Calculated properties

We ran DFT (r2SCAN) on defect stannite zinc gallium selenide in I-42m and found that its volume of the conventional unit cell is 336.7 Å³ and its number of atoms in the cell is 14. We ran GFN1-xTB (tight binding) on GaAl3BAs5 in R3m and found that its volume of the conventional unit cell (hexagonal axes) is 612.3 Å³, its number of atoms in the cell is 30 and its volume per atom is 20.41 Å³.